- TiMoC2 (P3m1): PET-OMAD-S (machine-learned potential) unit cell volume (8 atoms) 93.30 Å³